crystal; symmetry; case; functional; remark; result
ordered Ta0.5Nb0.5S2; P-3m1; superlattice with 4/4 periodicity; HISS; -; calculated band gap 0.00 eV
BaCa2Pt2; I4/mmm; -; r²SCAN; -; "plasma frequency 2.56 eV; rms Fermi velocity 3.42 ×10⁵ m/s; resistivity times mean free path 29.7 ×10⁻¹⁶ Ω m²; lowest plasma frequency 2.36 eV; highest plasma frequency 2.93 eV; resistivity times mean free path along best axis 23.4 ×10⁻¹⁶ Ω m²"
Tb2NiAs2; P63/mmc; -; r²SCAN; -; band centre from the Fermi level (filled shells, As 4p) -3.14 eV
In2Al5As4Bi3; R3m; -; HSE12; -; calculated band gap 0.00 eV
CsBi5S8; C2/m; -; r2SCAN+rVV10; -; bulk modulus 35 GPa
CaIn2P2; R-3m; holes; r2SCAN+SOC; The undoped crystal's own electrons and holes change the coefficient by 10 μV/K or more up to 10¹⁸ per cm³ at 900 K, and the second set's often at heavier doping and lower temperature too. Those values hang on the gap, and on giving electrons and holes the same relaxation time. r2SCAN usually makes a gap too narrow. HSE06 gives these bands a gap of 1.12 eV; "highest power factor over relaxation time (300 K) 3.9 ×10¹⁰ W/(m K² s); highest power factor over relaxation time (600 K) 9.7 ×10¹⁰ W/(m K² s); highest power factor over relaxation time (900 K) 17 ×10¹⁰ W/(m K² s)"
La2NiPt3As4; P-4m2; -; r²SCAN; -; volume 19.3 Å³/atom
SrAuAs; Cmcm; -; HSE06; -; calculated band gap 0.63 eV